Computed values

Crystal & Symmetry & Theory & Result \\
\hline
KCsTe$_3$ & Cmc2$_1$ & DFT (PBEsol) & cell volume (Z = 4) 793.2 Å³ \\
AlCoNbLi & P$\bar{4}$3m & DFT (PBEsol) & unit cell volume 211.7 Å³; number of formula units Z 4 \\
c-BN & - & r2SCAN0 & unit cell volume 46.24 Å³; number of formula units Z 4; volume per atom 5.780 Å³ \\
Tl$_3$CuSb$_2$Te$_2$ & P$\bar{4}$m2 & PET-OMAD-S (machine-learned potential) & volume of the unit cell (8 atoms) 269.5 Å³ \\
Co$_6$Mn$_5$Ge & Immm & DFT (PBEsol) & unit cell volume (24 atoms) 268.1 Å³ \\
TaNbMo14 & Cmmm & DFT (PBEsol) & unit cell volume 499.5 Å³; number of atoms in the cell 32; volume per atom 15.61 Å³ \\
CrMo$_5$W$_6$ & P$\bar{1}$ & DFT (r2SCAN) & volume of the unit cell (12 atoms) 185.6 Å³; volume per atom 15.47 Å³ \\
Mo$_2$NbTi & Fm$\bar{3}$m & DFT (r2SCAN) & cell volume V (Z = 4) 258.9 Å³; volume per atom 16.18 Å³ \\
Au$_3$Ag & Cmmm & DFT (r2SCAN) & cell volume V (Z = 2) 139.5 Å³ \\
NbNS & P2$_1$/c & DFT (LDA) & unit cell volume 159.9 Å³; number of formula units Z 4 \\
Ru$_2$NbZrAs$_2$ & P$\bar{4}$m2 & DFT (PBEsol) & conventional cell volume 106.4 Å³; number of atoms in the cell 6 \\
GeSnO$_4$ & Cmmm & PET-OMat-S (machine-learned potential) & unit cell volume 134.0 Å³; number of formula units Z 2; volume per atom 11.17 Å³ \\
TaWMo2Se8 & Pmm2 & r2SCAN+D3(BJ) & volume of the conventional unit cell 250.1 Å³; number of atoms in the cell 12 \\
Ti$_2$GeSi$_3$ & C222 & MACE-MPA-0 (machine-learned potential) & unit cell volume 349.0 Å³; number of formula units Z 4 \\
Mg$_2$NaSe$_2$Cl & Cmc2$_1$ & DFT (r2SCAN) & cell volume (Z = 8) 1278 Å³ \\
MoTi$_{15}$CuBi$_{15}$O$_{56}$ & C2 & DFT (r2SCAN) & conventional cell volume 2262 Å³; number of formula units Z 2 \\